DFT results

Q: What does DFT (r2SCAN) give for Cs₈Cu₇Cl₁₆ in No. 71?
A: The net moment per formula unit is 0.00 μB.

Q: What does DFT (PBE) give for SrFeNSe₂ in No. 123 (remark: another spin order may be lower)?
A: The net moment per formula unit is 1.30 μB.